DFT results

r2SCAN run on Ca3Cu3Zn (Cmcm, orthorhombic) finished: states at the Fermi level per eV per atom of its element (Ca 3d) = 0.50, states at the Fermi level per eV per atom of its element (Cu 3d) = 0.066, states at the Fermi level per eV per atom of its element (Zn 3d) = 0.007
r2SCAN run on Fe2Pt9In (P4/mmm) finished: states at the Fermi level per eV per atom of its element (Fe 3d) = 0.28, states at the Fermi level per eV per atom of its element (Pt 5d) = 0.74, states at the Fermi level per eV per atom of its element (In 5s) = 0.080, states at the Fermi level per eV per atom of its element (In 5p) = 0.086
r2SCAN run on Nb2Rh3In (P4/mmm, tetragonal) finished: states at the Fermi level per eV per atom of its element (Nb 4d) = 1.18, states at the Fermi level per eV per atom of its element (Rh 4d) = 0.44, states at the Fermi level per eV per atom of its element (In 5s) = 0.032, states at the Fermi level per eV per atom of its element (In 5p) = 0.16
r2SCAN run on Sr2Rh3Cu (R-3m) finished: states at the Fermi level per eV per atom of its element (Sr 4d) = 0.12, states at the Fermi level per eV per atom of its element (Rh 4d) = 0.98, states at the Fermi level per eV per atom of its element (Cu 3d) = 0.12
r²SCAN+rVV10 run on La8As3Te4S (R-3m, rhombohedral) finished: states at the Fermi level per eV per atom of its element (S 3p) = 0.031
r2SCAN run on Mg5Ag6Ga (Immm, orthorhombic) finished: states at the Fermi level per eV per atom of its element (Ag 4d) = 0.030, states at the Fermi level per eV per atom of its element (Ga 4s) = 0.091, states at the Fermi level per eV per atom of its element (Ga 4p) = 0.44
r²SCAN+U run on CaCu2GaF8 (C2/m) finished: states at the Fermi level per eV per atom of its element (Ca 3d) = 0.019, states at the Fermi level per eV per atom of its element (Cu 3d) = 2.49, states at the Fermi level per eV per atom of its element (Ga 4s) = 0.017, states at the Fermi level per eV per atom of its element (Ga 4p) = 0.013, states at the Fermi level per eV per atom of its element (F 2p) = 0.091
r2SCAN run on Y6C2TeS3 (C2/m, monoclinic) finished: states at the Fermi level per eV per atom of its element (Y 4d) = 0.51, states at the Fermi level per eV per atom of its element (C 2p) = 0.061, states at the Fermi level per eV per atom of its element (Te 5s) = 0.004, states at the Fermi level per eV per atom of its element (Te 5p) = 0.085, states at the Fermi level per eV per atom of its element (S 3p) = 0.045
r2SCAN run on Sc4Pt2In (P6_3/mmc, hexagonal) finished: states at the Fermi level per eV per atom of its element (Sc 3d) = 0.71, states at the Fermi level per eV per atom of its element (Pt 5d) = 0.12, states at the Fermi level per eV per atom of its element (In 5s) = 0.027, states at the Fermi level per eV per atom of its element (In 5p) = 0.46
r2SCAN run on MgTiPd2Ga2 (P-3m1) finished: states at the Fermi level per eV per atom of its element (Ti 3d) = 1.80, states at the Fermi level per eV per atom of its element (Pd 4d) = 0.30, states at the Fermi level per eV per atom of its element (Ga 4s) = 0.031, states at the Fermi level per eV per atom of its element (Ga 4p) = 0.44
r2SCAN run on Nb3Mo2Ru (Cmmm) finished: states at the Fermi level per eV per atom of its element (Nb 4d) = 0.32, states at the Fermi level per eV per atom of its element (Mo 4d) = 0.75, states at the Fermi level per eV per atom of its element (Ru 4d) = 0.48
r2SCAN run on HfZrGe2Sb2 (P4mm, tetragonal) finished: states at the Fermi level per eV per atom of its element (Hf 5d) = 0.48, states at the Fermi level per eV per atom of its element (Zr 4d) = 0.54, states at the Fermi level per eV per atom of its element (Ge 4s) = 0.018, states at the Fermi level per eV per atom of its element (Ge 4p) = 0.15, states at the Fermi level per eV per atom of its element (Sb 5s) = 0.012, states at the Fermi level per eV per atom of its element (Sb 5p) = 0.23
r2SCAN run on RuAl12 (Im-3, cubic) finished: states at the Fermi level per eV per atom of its element (Ru 4d) = 0.35, states at the Fermi level per eV per atom of its element (Al 3p) = 0.16
r2SCAN run on Sc2Pd3Cu4 (C2/m) finished: states at the Fermi level per eV per atom of its element (Sc 3d) = 0.75, states at the Fermi level per eV per atom of its element (Pd 4d) = 0.18, states at the Fermi level per eV per atom of its element (Cu 3d) = 0.10
r2SCAN run on IrSn4 (I4_1/acd, tetragonal) finished: states at the Fermi level per eV per atom of its element (Ir 5d) = 0.18, states at the Fermi level per eV per atom of its element (Sn 5s) = 0.060, states at the Fermi level per eV per atom of its element (Sn 5p) = 0.29
r2SCAN run on Ag4Zn3Al (P4/mmm) finished: states at the Fermi level per eV per atom of its element (Ag 4d) = 0.035, states at the Fermi level per eV per atom of its element (Zn 3d) = 0.004, states at the Fermi level per eV per atom of its element (Al 3p) = 0.27
r2SCAN run on SrBi2InO6 (R3, rhombohedral) finished: states at the Fermi level per eV per atom of its element (Sr 4d) = 0.020, states at the Fermi level per eV per atom of its element (Bi 6s) = 0.17, states at the Fermi level per eV per atom of its element (Bi 6p) = 0.041, states at the Fermi level per eV per atom of its element (In 5s) = 0.003, states at the Fermi level per eV per atom of its element (In 5p) = 0.007, states at the Fermi level per eV per atom of its element (O 2p) = 0.16
r2SCAN run on Y5In4Ga (P4/mmm) finished: states at the Fermi level per eV per atom of its element (Y 4d) = 0.59, states at the Fermi level per eV per atom of its element (In 5s) = 0.053, states at the Fermi level per eV per atom of its element (In 5p) = 0.18, states at the Fermi level per eV per atom of its element (Ga 4s) = 0.080, states at the Fermi level per eV per atom of its element (Ga 4p) = 0.23
r2SCAN run on MnNiSi2 (P2_1, monoclinic) finished: states at the Fermi level per eV per atom of its element (Mn 3d) = 0.36, states at the Fermi level per eV per atom of its element (Ni 3d) = 0.16, states at the Fermi level per eV per atom of its element (Si 3p) = 0.061
r2SCAN run on Co5Ir (C2/m, monoclinic) finished: states at the Fermi level per eV per atom of its element (Co 3d) = 0.65, states at the Fermi level per eV per atom of its element (Ir 5d) = 0.52
r2SCAN run on Ta2WRh (P4/mmm, tetragonal) finished: states at the Fermi level per eV per atom of its element (Ta 5d) = 0.63, states at the Fermi level per eV per atom of its element (W 5d) = 0.24, states at the Fermi level per eV per atom of its element (Rh 4d) = 0.81
r2SCAN run on Co3PdSb8 (P2/m, monoclinic) finished: states at the Fermi level per eV per atom of its element (Co 3d) = 0.34, states at the Fermi level per eV per atom of its element (Pd 4d) = 0.058, states at the Fermi level per eV per atom of its element (Sb 5s) = 0.015, states at the Fermi level per eV per atom of its element (Sb 5p) = 0.22
r²SCAN+U run on CaFe2O4-type NaTi2O4 finished: states at the Fermi level per eV per atom of its element (Ti 3d) = 0.46, states at the Fermi level per eV per atom of its element (O 2p) = 0.035
r2SCAN run on Ce2MgSi2 (P4/mbm, tetragonal) finished: states at the Fermi level per eV per atom of its element (Ce 5d) = 0.49, states at the Fermi level per eV per atom of its element (Ce 4f) = 0.91, states at the Fermi level per eV per atom of its element (Si 3p) = 0.094